Computed values

Rb2TiTeS2 (space group Cmcm, No. 63) / r2SCAN+rVV10 / unit cell volume: 729.8 Å³ / number of formula units Z: 4 / volume per atom: 30.41 Å³
Ca3La8N9H2 (space group C2/m, No. 12) / r2SCAN+rVV10 / cell volume (Z = 2): 782.3 Å³
double perovskite strontium yttrium niobate / r2SCAN / conventional cell volume (Z = 2): 281.8 Å³ / volume per atom: 14.09 Å³
CoTeCl (space group P2_1/m, No. 11) / r2SCAN+rVV10 / volume of the unit cell (Z = 2): 129.2 Å³ / volume per atom: 21.53 Å³